Computed values

Within r2SCAN, AgFeZn (P4/nmm, tetragonal) is found to have a crystallographic density Dx of 8.88 g/cm³.